Computed values

crystal, symmetry, system, method, remark, highest stable charge state [e]
monoclinic HfO2, No. 14, Sn_Hf–Sn_Hf pair, HSE06, shallow levels aren't counted, 1